crystal	space group	method	remark	result
CsRbSrCaAs₂	#25	rev-vdW-DF2	-	volume of the conventional unit cell 232.3 Å³; number of formula units Z 1
BaCo₂C₂	#139	PET-OMat-S (machine-learned potential)	-	volume of the conventional unit cell 136.9 Å³; number of formula units Z 2
NaRhTe₂	#160	r²SCAN	-	volume of the conventional unit cell (hexagonal axes, 12 atoms) 307.9 Å³
Ti₃CuAl₂	#10	r²SCAN	-	volume of the conventional unit cell (6 atoms) 92.18 Å³
MgZnGe	#129	r²SCAN+rVV10	-	volume of the conventional unit cell (Z = 2) 106.6 Å³; volume per atom 17.76 Å³
Si₃C	#115	MACE-MPA-0 (machine-learned potential)	doubtful: it relaxed to a cell whose proportions differ from the given one's by over 8%	volume of the conventional unit cell (4 atoms) 57.75 Å³
copper germanium sulfide	#44	LDA	-	volume of the conventional unit cell 209.6 Å³; number of formula units Z 2; volume per atom 17.47 Å³
Rb2K4O3	P-3m1	r²SCAN	-	volume of the conventional unit cell (Z = 1) 206.3 Å³
Hf4O	Pm-3m	GGA-PBEsol	-	volume of the conventional unit cell 87.52 Å³; number of atoms in the cell 5
Hg₅S₂Se₃	#44	PET-MAD-S 1.6 (machine-learned potential)	-	volume of the conventional unit cell 565.7 Å³; number of formula units Z 2
GdIrGe₂	#71	r²SCAN	-	volume of the conventional unit cell 613.8 Å³; number of formula units Z 8
ordered Zr₂Al₀.₅In₀.₅	#59	GGA-PBEsol	-	volume of the conventional unit cell 249.5 Å³; number of atoms in the cell 12; volume per atom 20.80 Å³
chalcopyrite copper indium sulfide	-	LDA	-	volume of the conventional unit cell 324.7 Å³; number of formula units Z 4
Cd2SeTe	R3m	GGA-PBEsol	-	volume of the conventional unit cell (hexagonal axes) 380.0 Å³; number of formula units Z 3
GaIn4As3P2	R3m	vdW-DF2	-	volume of the conventional unit cell (hexagonal axes, 30 atoms) 888.7 Å³
Au4Pd2InBi	P4/mmm	GGA-PBEsol	-	volume of the conventional unit cell 143.5 Å³; number of formula units Z 1; volume per atom 17.93 Å³